Within r2SCAN, the Ga6Na4Pt7(211) surface (Im-3m) is found to have a surface energy per unit area of 0.95 J/m2.
the Pd2Ti(110) surface (I4/mmm) was studied in r2SCAN, where its surface energy per unit area equals 1.64 J/m2.
Hf5Ir3 (P6_3/mcm) was studied in HISS, where its mean density of states in a window of roughly ±0.4 eV centred on EF equals 0.650 states/eV per atom.
MnC2O4·2H2O (C2/c) was studied in r2SCAN+U+rVV10, where its manganese 3d occupation number per atom equals 5.2, its occupied Mn 3d band center relative to the valence band maximum equals -2.06 eV, its hydrogen 1s occupation number per atom equals 0.4, its occupied H 1s band center relative to the valence band maximum equals -8.18 eV, its carbon 2p occupation number per atom equals 1.9 and its occupied C 2p band center relative to the valence band maximum equals -7.55 eV.
Within r2SCAN, MgPd3Y2 (P-3m1) is found to have an Y 4d PDOS at EF (states/eV/Y atom) of 0.72 and a Pd 4d PDOS at EF (states/eV/Pd atom) of 0.15.
Within r2SCAN+U, Cl6PuSr (R-3) is found to have a magnitude of the Pu spin magnetic moment with spin-orbit coupling of 3.68 μB and a total ms (with SOC) of 3.84 μB per formula unit.
LaMg8Zn4 (I4/mmm) was studied in r2SCAN, where its DOS at the Fermi level equals 0.30 per eV per atom.
BaCl4Pb (P4/mmm) was studied in rSCAN, where its ΔHf equals -2.14 eV atom⁻¹.
The Zr_Y–V_Y complex in cubic O3Y2 was studied in r2SCAN (remark: at or just beyond a band edge in HSE06), where its ε(2-/3-) − Ev equals 5.01 eV.
AgAl2O6P (C2/c) was studied in r2SCAN shifted to the HSE06 gap, where its n∞ equals 1.66, its ion-clamped dielectric constant equals 2.75, its refractive index at 589 nm equals 1.67, its double refraction at long wavelengths equals 0.028, its birefringence value (Δn) at λ = 589 nm equals 0.029 and its Abbe's number equals 66.
Within r2SCAN, GeO8WY2 (I-4) is found to have a total (electronic + ionic) dielectric constant of 16.3.
Within r2SCAN, AuPd9Zr2 (P4/mmm) is found to have an ε′(633 nm) of 18 and an imaginary part of the dielectric function at 633 nm of 39.